DFT results

Calculations on Br3 Cr1 Fr1 in C2/m, no. 12 with HSE06 yield a largest sphere-integrated Cr moment magnitude of 3.56 Bohr magnetons.
With HSE06, we obtain for Ca4Mg3FeSi8O24 in P1 a largest sphere-integrated Fe moment magnitude of 3.45 Bohr magnetons.
Calculations on Mg1 Mo1 Na2 O4 in P2/m, no. 10 with HSE06 yield a largest sphere-integrated Mo moment magnitude of 1.04 Bohr magnetons.
Calculations on Ca1 Cr2 O9 P2 in Pnma, no. 62 with HSE06 yield a largest sphere-integrated Cr moment magnitude of 2.51 Bohr magnetons.
Calculations on Cu6 Mn1 O8 in Fm-3m, no. 225 with HSE06 yield a largest sphere-integrated Mn moment magnitude of 3.77 Bohr magnetons and a largest sphere-integrated Cu moment magnitude of 0.67 Bohr magnetons.
With HSE06, we obtain for Cl7 Fe1 Se1 in P1, no. 1 a largest sphere-integrated Fe moment magnitude of 3.91 Bohr magnetons and a largest sphere-integrated Cl moment magnitude of 0.18 Bohr magnetons.
Calculations on Cs2RbRuO4 in C2 with HSE06 yield a largest sphere-integrated Ru moment magnitude of 0.48 Bohr magnetons.
With HSE06, we obtain for Rb2CrCl3F in Immm a largest sphere-integrated Cr moment magnitude of 3.14 Bohr magnetons.
Calculations on Ag1 Cu1 F8 Sr2 in P-1, no. 2 with HSE06 yield a largest sphere-integrated Cu moment magnitude of 0.81 Bohr magnetons and a largest sphere-integrated Ag moment magnitude of 0.62 Bohr magnetons.
Calculations on Cr1 Gd1 O6 V1 in Cc, no. 9 with HSE06 yield a largest sphere-integrated Gd moment magnitude of 6.87 Bohr magnetons and a largest sphere-integrated Cr moment magnitude of 1.62 Bohr magnetons.
With HSE06, we obtain for Bi2 Np1 O8 Pb1 in Cmmm, no. 65 a largest sphere-integrated O moment magnitude of 0.26 Bohr magnetons.
With HSE06, we obtain for Co1 F6 Pu1 in R-3, no. 148 a largest sphere-integrated Pu moment magnitude of 3.55 Bohr magnetons and a largest sphere-integrated Co moment magnitude of 2.67 Bohr magnetons.
Calculations on OsOBrCl in Imm2 with HSE06 yield a largest sphere-integrated Os moment magnitude of 0.60 Bohr magnetons.
Calculations on Ce1 Hf2 Li1 N4 in Cmcm, no. 63 with HSE06 yield a largest sphere-integrated Ce moment magnitude of 0.91 Bohr magnetons.
With HSE06, we obtain for P12 Rh2 Ti1 in C2/c, no. 15 a largest sphere-integrated Ti moment magnitude of 0.52 Bohr magnetons.
With HSE06, we obtain for C14H10N2O6V in P-1 a largest sphere-integrated V moment magnitude of 0.69 Bohr magnetons and a largest sphere-integrated O moment magnitude of 0.11 Bohr magnetons.